WSi (P4/nmm) | r2SCAN | cell volume 55.96 Å³ | number of formula units Z 2 | volume per atom 13.99 Å³
Sc4O5 (I4/m) | MACE-MPA-0 (machine-learned potential) | cell volume (Z = 2) 217.3 Å³ | volume per atom 12.07 Å³
CsCl-type PdMg (Pm-3m) | WC | cell volume 31.28 Å³ | number of atoms in the cell 2
rock-salt HfN (Fm-3m) | LDA | cell volume (Z = 4) 89.13 Å³ | volume per atom 11.14 Å³